Calculated properties

| compound | symmetry | system | theory | result |
|---|---|---|---|---|
| tetragonal AlAs2Ga2N | I-4m2 | +2% biaxial strain in the (001) plane | PET-OMAD-S+D3(BJ) (machine-learned potential) | V/N 18.2 Å³ per atom |
| orthorhombic LaNiZn | Pnma | - | DFT (PBE) | V/N 19.9 Å³ per atom |
| hexagonal AsNaSn | P6_3mc | - | r2SCAN+rVV10, averaged at 300 K | mean hole effective mass m_h* 0.45 m0 |
| cubic GaSb | - | +1% biaxial strain in the (110) plane | PET-MAD-S 1.6 (machine-learned potential) | V/N 29.3 Å³ per atom |